Computed values

formula & symmetry & functional & remark & result \\
\hline
Sc$_{2}$Mg$_{2}$BaN$_{4}$ & C2/m & DFT (r2SCAN) & - & magnetic moment 0.00 μB per formula unit \\
SrNiF4 & Cmc21 & DFT (r2SCAN) & - & magnetic moment per formula unit 0.00 μB \\
Y$_{2}$GeTe$_{4}$ & R-3m & r²SCAN+D4 & - & total magnetic moment 0.00 μB/formula unit \\
TlPd$_{2}$Li$_{3}$ & P-62m & DFT (r2SCAN) & - & magnetic moment 0.00 μB/formula unit \\
L10 FePd & P4/mmm & DFT (PBE) & - & net magnetic moment per f.u. 3.29 μ_B \\
Sn$_{7}$InZn$_{8}$Cu$_{16}$HTe$_{7}$Se$_{24}$ & Cm & HSEsol & - & total spin moment 0.00 μB per formula unit \\
TaMnCo2 & Fm-3m & hybrid DFT (HSE06) & - & total magnetic moment 6.02 μB per formula unit \\
Al$_{4}$Ni$_{15}$Co$_{25}$SrLiB$_{12}$ & R3m & DFT (r2SCAN) & - & total magnetic moment 38.09 μB per formula unit \\
InNiGe & R3m & DFT (r2SCAN) & - & magnetic moment 0.00 μB/formula unit \\
Zn6CF16 & I-43m & DFT (r2SCAN) & - & magnetic moment 0.00 μB/formula unit \\
BiAg$_{3}$Te$_{4}$ & R3m & r²SCAN+rVV10 & - & total spin moment 0.00 μB per formula unit \\
Ti$_{3}$Pb$_{2}$O$_{8}$ & Pbam & DFT (r2SCAN) & - & total spin moment per formula unit 0.00 μB \\
PdMnCs$_{2}$Cl$_{6}$ & I4/mmm & r²SCAN+U+rVV10 & - & total spin moment per formula unit 0.00 μB \\
ReMo$_{3}$Si$_{8}$ & Pm & DFT (r2SCAN) & - & magnetic moment 0.00 μB/formula unit \\
FePtO$_{2}$ & R-3m & r²SCAN+rVV10 & other calculations of this phase find no net moment & magnetic moment per formula unit 4.76 μB \\
As$_{2}$B$_{3}$CuS$_{2}$ & P$\bar{4}$m2 & DFT (r2SCAN) & - & net moment per formula unit 0.00 μB \\
AlInAg$_{2}$O$_{4}$ & P312 & DFT (r2SCAN) & - & total spin moment 0.00 μB/formula unit \\
TmNaSe$_{2}$ & R-3m & DFT (PBEsol) & another spin order may be lower & total spin moment 1.86 μB per formula unit \\
BiSCl & Pmmn & r²SCAN+rVV10 & - & magnetic moment 0.00 μB per formula unit \\
MgLa4V3O12 & P-1 & DFT (r2SCAN) & another spin order may be lower & net magnetic moment 2.96 μB/formula unit \\
CrYO$_{3}$ & Pm-3m & DFT (r2SCAN) & not the ground state & total magnetic moment 3.0 μB/formula unit \\
SnNi$_{2}$Ce$_{2}$ & Immm & DFT (r2SCAN) & - & total magnetic moment 2.01 μB per formula unit \\
MnRbKF$_{5}$ & Pmmm & DFT (r2SCAN) & another spin order may be lower & total magnetic moment per formula unit 4.0 μB \\
FeMnIn$_{2}$O$_{6}$ & P-6m2 & DFT (PBEsol) & other calculations of this phase find no net moment & net magnetic moment 8.53 μB per formula unit \\